First-principles data

MnCo3Al4 (space group P4/mmm) by DFT-PBEsol -> cell volume (8 atoms) 92.38 Å³, volume per atom 11.55 Å³
C12H16Cl4N2Pd (space group No. 12) by r2SCAN+rVV10 -> unit-cell volume 784.7 Å³, number of formula units Z 2
PdIn (space group No. 62) by rev-vdW-DF2 -> unit-cell volume (8 atoms) 149.0 Å³
CaTh2S4 (space group No. 122) by DFT (r2SCAN) -> unit cell volume (Z = 4) 623.0 Å³
Ta2CN (space group P63/mmc) by DFT (r2SCAN) -> cell volume (Z = 2) 87.36 Å³, volume per atom 10.92 Å³
K3SbTe4 (space group No. 217) by DFT (r2SCAN) -> cell volume 628.9 Å³, number of formula units Z 2
Ge5Si11 (space group No. 8) by DFT (r2SCAN) -> volume of the conventional unit cell 1337 Å³, number of atoms in the cell 64
Ta2V2C3 (space group No. 166) by DFT (r2SCAN) -> unit cell volume (hexagonal axes, 21 atoms) 233.7 Å³
Co4GeSi3 (space group No. 4) by DFT (r2SCAN) -> conventional cell volume 187.6 Å³, number of formula units Z 2
Mn3Ir (space group No. 194) by PET-OMat-S (machine-learned potential) -> unit cell volume 92.48 Å³, number of atoms in the cell 8
Ba8RhAu2Ga (space group Cmmm) by DFT (r2SCAN) -> unit cell volume (24 atoms) 1152 Å³
Cs2Ac2HfSe6 (space group No. 12) by r2SCAN+rVV10 -> unit-cell volume (Z = 2) 823.0 Å³
Zr4WZn3 (space group No. 123) by DFT (r2SCAN) -> cell volume 148.8 Å³, number of formula units Z 1
TiTa3B4 (space group No. 25) by MACE-MPA-0 (machine-learned potential) -> volume of the conventional unit cell (8 atoms) 89.08 Å³, volume per atom 11.13 Å³
BePb3S4 (space group No. 215) by DFT-PBEsol -> unit cell volume (8 atoms) 224.6 Å³
ScInS2 (space group No. 160) by DFT-PBEsol -> volume of the conventional unit cell (hexagonal axes, 12 atoms) 258.3 Å³